Computed values

1. C2Si3 (Cm): DFT (r2SCAN) mean distance from C to its 4 nearest neighbours 1.752 Å